K3 Nb1 O5 in Pnma, orthorhombic was studied in r2SCAN, where its unit cell volume (36 atoms) equals 649.1 Å³.
Within r2SCAN+rVV10, Se1 Sn1 in P2₁/m, monoclinic is found to have a unit cell volume (Z = 2) of 107.3 Å³.
Within HSEsol, Ge1 S1 U1 in P4/nmm, tetragonal is found to have a unit cell volume of 120.0 Å³, a number of formula units Z of 2 and a volume per atom of 20.00 Å³.
Within r2SCAN+rVV10+SOC, C₄H₁₀F₄SnS₂ in P2₁/c, monoclinic is found to have a unit cell volume of 867.8 Å³ and a number of formula units Z of 4.
Within PET-OMAD-S (machine-learned potential), Cd1 Hg1 Mg1 S4 Zn1 in I-4, tetragonal is found to have a unit cell volume of 364.3 Å³ and a number of formula units Z of 2.
O4 Ti1 Zn2 in P4₃22, tetragonal was studied in rigid-ion Morse (force field), where its unit cell volume (28 atoms) equals 299.2 Å³.
Within PBEsol, Gd2 S1 Se1 in R-3m, rhombohedral is found to have a unit cell volume (hexagonal axes, 12 atoms) of 269.1 Å³.
Within MACE-MPA-0 (machine-learned potential), O12 Ta1 Y6 in R-3, rhombohedral is found to have a unit cell volume (hexagonal axes) of 797.7 Å³, a number of atoms in the cell of 57 and a volume per atom of 14.00 Å³.
Within r2SCAN, V8MoWAl2 in I4/mmm is found to have a unit cell volume of 334.3 Å³ and a number of formula units Z of 2.
Ba1 Na1 Sb1 in P-62m, hexagonal was studied in PBE, where its unit cell volume equals 322.0 Å³ and its number of atoms in the cell equals 9.
Ba6 Cd2 Li2 S9 in P3m1, trigonal was studied in r2SCAN+rVV10, where its unit cell volume equals 535.6 Å³, its number of atoms in the cell equals 19 and its volume per atom equals 28.19 Å³.
Au2 Ca1 in Fd-3m, cubic was studied in r2SCAN, where its unit cell volume equals 509.5 Å³ and its number of atoms in the cell equals 24.
Ca1 Nb2 O8 Zr1 in I-4m2, tetragonal was studied in rSCAN, where its unit cell volume equals 330.8 Å³, its number of atoms in the cell equals 24 and its volume per atom equals 13.78 Å³.
Within PBEsol, Mo1 Rh5 in P-62m, hexagonal is found to have a unit cell volume of 82.30 Å³ and a number of atoms in the cell of 6.
Within r2SCAN+D3(BJ), C₂₃H₁₁F₅Se₂S₂ in P-1, triclinic is found to have a unit cell volume of 1008 Å³ and a number of formula units Z of 2.
Within HISS+SOC, Sc3PdGa5 in P-62m is found to have a unit cell volume of 155.5 Å³ and a number of atoms in the cell of 9.